First-principles data

## BaTiNb$_{2}$N$_{4}$ (barium titanium niobium nitride) [P4/nmm], spin-orbit: if heavy
linear response in r²SCAN results
total EPC strength: 0.61

## La2Ni [P-62m]
DFT (r2SCAN) results
C$_{abs}$/V of a small sphere in water (400–700 nm): 14 μm²/μm³
C$_{abs}$/V of a small sphere in water (700–1350 nm): 5.0 μm²/μm³